Calculated properties

[DFT (r2SCAN)] AlCu3O6 in P2/m: mass per unit volume = 5.37 g/cm3, energy relative to competing phases = 66 meV atom⁻¹, atomization energy per atom = 4.46 eV atom⁻¹, DOS(EF) = 0.35 per eV per atom
[r2SCAN+rVV10 and r2SCAN] CuInSiTe4 in I-4 (remark: signs depend on the cell's orientation): piezoelectric constant e14 = 0.07 C m⁻², piezoelectric constant e15 = 0.06 C m⁻², piezoelectric constant e31 = 0.10 C m⁻², piezoelectric constant e36 = 0.17 C m⁻²
[WC] Al4CuMo in I4/mmm, at the lattice parameters of TiCuAl4: density of states within about 0.2 eV of the Fermi energy = 0.158 states/eV per atom
[DFT (r2SCAN)] RuSi2(2 1 1) surface in Cmce: surface formation energy = 1.9 J/m2
[PET-MAD-S 1.6 (machine-learned potential)] AlBGa3P5 in R3m: compression modulus = 90 GPa
[DFT (r2SCAN)] GdLaO3 in Pnma: frequency-pressure slope of the highest phonon mode = 4.8 cm-1/GPa, Grüneisen parameter of the highest-frequency mode = 1.10, minimum Grüneisen coefficient of vibrational modes with wavenumbers of at least 50 cm-1 = -4.5, B0 = 136 GPa
[DFT (r2SCAN)] AlHf2Ti in P4/mmm: DOS at the Fermi level = 0.81 per eV per atom
[r2SCAN with HSE06 band edges] crystalline Ir3Ag on amorphous HfSiO4 with 2 O/nm² between them (remark: a learned potential made the glass; doubtful): p-type Schottky barrier = 3.161 eV